Simulation summary

Crystal, Space group, Functional, Result
LaAg3O4, Pm-3n, vdW-DF, unit cell volume (Z = 2) 247.0 Å³; volume per atom 15.44 Å³
Cs2CrFeCl6, C2/m, GGA-PBEsol, cell volume V (20 atoms) 517.1 Å³; volume per atom 25.85 Å³
Zr2V2GeSi, P4mm, r²SCAN, unit cell volume 99.46 Å³; number of formula units Z 1
Y2In3Al3, Pmmm, MS-PBEl, unit cell volume 175.6 Å³; number of formula units Z 1
TiCo, Pm-3m, MACE-MPA-0 (machine-learned potential), unit cell volume (Z = 1) 26.54 Å³
PdHg, P63/mmc, r²SCAN, unit cell volume 72.92 Å³; number of formula units Z 2; volume per atom 18.23 Å³
YPbPS, P4/mmm, GGA-PBE, unit cell volume 98.54 Å³; number of formula units Z 1
TiRhP, Pnma, r²SCAN, cell volume V (12 atoms) 164.0 Å³; volume per atom 13.67 Å³
Mn2Hf2ZrS8, C2, r²SCAN, cell volume V (Z = 2) 558.2 Å³
NiSbSe, Pmn21, rev-vdW-DF2, volume of the conventional unit cell (6 atoms) 117.8 Å³
Cu2ZnSnSe4, I-42m, PBEsol+D3(BJ), unit-cell volume (16 atoms) 351.6 Å³; volume per atom 21.97 Å³
BaFe2S4, P6322, PET-OMat-S (machine-learned potential), unit cell volume (14 atoms) 341.5 Å³
MoPt4, I4/m, HSE, cell volume (Z = 2) 150.0 Å³
SrCaIn2Al2Te8, P422, GGA-PBEsol, conventional cell volume 458.5 Å³; number of atoms in the cell 14
ZrSiGe2, P-4m2, r2SCAN+rVV10, cell volume 99.81 Å³; number of atoms in the cell 4
BaCuGaP2, I-4m2, PET-OMAD-S (machine-learned potential), unit cell volume (10 atoms) 197.7 Å³
barite-type CaSO4, -, r²SCAN, volume of the unit cell (24 atoms) 282.5 Å³
Si2GeSn, P3m1, r²SCAN, volume of the unit cell (4 atoms) 96.38 Å³; volume per atom 24.10 Å³
HfSe2, R-3m, SCAN+rVV10, "unit cell volume (hexagonal axes, 9 atoms) 231.2 Å³"
Ni3Bi, I4/mmm, LDA, unit cell volume 103.0 Å³; number of formula units Z 2; volume per atom 12.88 Å³
Cs2Rb2KNaAs2, P3m1, PET-OMat-S (machine-learned potential), volume of the conventional unit cell 338.3 Å³; number of formula units Z 1
CaZrGeO5, C2/c, HSE, cell volume (32 atoms) 430.9 Å³
Sc2TiSnO6, R-3, r2SCAN+rVV10, "unit cell volume (hexagonal axes, Z = 6) 817.2 Å³"
Ag2In2GeSe6, Cc, revPBE, cell volume V (Z = 4) 1286 Å³